Simulation summary

Formula & Symmetry & System & Functional & Remark & Magnetization M [Bohr magnetons per atom] \\
\hline
As2 Ba1 Mn2 O1 & P4/mmm, tetragonal & - & PBEsol & - & 0.00 \\
Rb3 Sc2 Se6 U1 & C2/m, monoclinic & - & r2SCAN+rVV10 & - & 0.25 \\
CoRhF6 & C2 & - & r2SCAN+U & - & 0.50 \\
Br1 Cl3 Ir1 & Cc, monoclinic & - & r2SCAN+rVV10 & - & 0.00 \\
Bi1 Cu2 O4 & Fddd, orthorhombic & - & r2SCAN & - & 0.14 \\
CmS$_{2}$ & P2$_{1}$/m, monoclinic & -0.8% uniaxial strain along [001] & MS1 & - & 0.00 \\
Ag2 Cl6 Ir1 & R$\bar{3}$, rhombohedral & - & r2SCAN+rVV10 & - & 0.11 \\
Co7Cu & Imm2 & (100) surface, 3.7 Å film & LDA & - & 1.58 \\
Hf2 Mn1 V3 & R$\bar{3}$m, rhombohedral & - & r2SCAN & - & 0.27 \\
Al5 Hf1 Mn2 & I4/mmm, tetragonal & - & r2SCAN & - & 0.70 \\
Fe1 Ge1 Mn1 & P$\bar{6}$2m, hexagonal & - & r2SCAN & - & 1.74 \\
Cs3 F6 Zn1 & C2/m, monoclinic & - & r2SCAN & - & 0.10 \\
Na3Sc2RuO6 & C2/m & - & r2SCAN & - & 0.08 \\
Ba1 Mn2 O8 Sr2 & R3m, rhombohedral & - & PBEsol & - & 0.31 \\
As2 Cu2 Mn1 O8 & P$\bar{1}$, triclinic & - & r2SCAN+U & - & 0.00 \\
rosiaite-type NiSb2O6 & P-31m & at 4.5 GPa & PBEsol & - & 0.22 \\
β-VO(PO4) & Pnma & - & r2SCAN & - & 0.00 \\
Pt2 Se6 Sn1 V1 & Pnnm, orthorhombic & - & r2SCAN+rVV10 & the magnetic order is undecided & 0.08 \\
Co2 Cr8 Cu1 Fe1 S16 & R3m, rhombohedral & - & r2SCAN & - & 0.46 \\
Cd2 O8 Ru3 & C2/m, monoclinic & - & LDA & - & 0.02 \\
Ga1 Hf3 Mn1 Sb2 Zr2 & Amm2, orthorhombic & spins ferromagnetic & MS1 & - & 0.38 \\
TaO2F & P4/mbm & - & r2SCAN & - & 0.00 \\
Co4 Fe4 Ni5 & I4/m, tetragonal & - & r2SCAN & - & 1.73 \\
C$_{6}$H$_{6}$Cl$_{2}$CuN$_{4}$ & P2$_{1}$, monoclinic & - & r2SCAN+rVV10 & - & 0.00 \\